When MnCu14Al [P4/mmm] is calculated with r2SCAN, the shear sound speed (polycrystalline) is 2.595 km s⁻¹ and the Debye temperature from elastic wave velocities is 380.3 K.

When Pd2AgAs [Cmcm] is calculated with r2SCAN, the Pd 4d partial density of states at the Fermi level per eV per Pd atom is 0.25, the Ag 4d partial density of states at the Fermi level per eV per Ag atom is 0.046, the As 4s partial density of states at the Fermi level per eV per As atom is 0.057 and the As 4p partial density of states at the Fermi level per eV per As atom is 0.45.

When TaMoSi3C5 [P3m1] is calculated with PET-OMat-S (machine-learned potential), the V/N is 11.7 Å^3/atom.

We ran PBEsol on GeSn₆C [No. 38] and found that its electronic density of states near the Fermi level (within about 0.2 eV) is 0.320 states/eV per atom.